Hf3Ti7Ga3Sb3 (space group P-62m) | r²SCAN | states at the Fermi level: 0.52 per eV per atom
Ca3NpHf2N6 (space group C2/m) | r²SCAN | states at the Fermi level: 0.087 per eV per atom
ZrRhPtIn (space group I-4m2) | r²SCAN | states at the Fermi level: 0.17 per eV per atom
Co4Zn3 (space group I4/mmm) | r²SCAN | states at the Fermi level: 0.50 per eV per atom
La5Sn2Si2 (space group Cmce) | r²SCAN | states at the Fermi level: 0.34 per eV per atom
PdAlIrO6 (space group P-31c) | r²SCAN | states at the Fermi level: 0.32 per eV per atom
YCrFe11 (space group Imm2) | r²SCAN | states at the Fermi level: 0.45 per eV per atom
EuBi2 (space group Cmcm) | r2SCAN+rVV10 | states at the Fermi level: 0.48 per eV per atom